Computed values

Q: What does r²SCAN give for orthorhombic Re<sub>2</sub>Nb<sub>3</sub>TiB<sub>4</sub> (No. 63)?
A: The unit cell volume is 471.6 Å³ and the number of formula units Z is 4.

Task: estimate the LDA result for orthorhombic AlZnHf<sub>2</sub> (No. 38).
Answer: unit cell volume (8 atoms) 141.6 Å³